Calculated properties

HoCoC2 [Amm2] was studied in r²SCAN, where its states at the Fermi level per eV per atom of its element (Ho 5d) equals 0.24, its states at the Fermi level per eV per atom of its element (Co 3d) equals 0.80 and its states at the Fermi level per eV per atom of its element (C 2p) equals 0.13.
Cu₄AuAl [C2/m] was studied in r²SCAN, where its states at the Fermi level per eV per atom of its element (Cu 3d) equals 0.099, its states at the Fermi level per eV per atom of its element (Au 5d) equals 0.087 and its states at the Fermi level per eV per atom of its element (Al 3p) equals 0.45.
Mg₃RhAu₂Ga₃ [P6̄2m] was studied in r²SCAN, where its states at the Fermi level per eV per atom of its element (Rh 4d) equals 0.51, its states at the Fermi level per eV per atom of its element (Au 5d) equals 0.053, its states at the Fermi level per eV per atom of its element (Ga 4s) equals 0.074 and its states at the Fermi level per eV per atom of its element (Ga 4p) equals 0.43.
Within r²SCAN, NiAuZn [I4mm] is found to have a states at the Fermi level per eV per atom of its element (Ni 3d) of 0.55, a states at the Fermi level per eV per atom of its element (Au 5d) of 0.087 and a states at the Fermi level per eV per atom of its element (Zn 3d) of 0.009.